{"compound": "Sr2YScPt4Zn2", "space_group": "No. 21", "method": "HSE", "atomic volume [Å³ per atom]": 22.3}
{"compound": "Ba2MgSb2", "space_group": "No. 36", "method": "GGA-PBEsol", "remark": "doubtful", "average electronic part of the relative permittivity": 10.47, "mean κ_lat (T = 300 K) [W/mK]": 1.589, "average lattice thermal conductivity of the isotopically pure crystal at 300 K [W/mK]": 1.598, "direction-averaged n(0)": 3.236}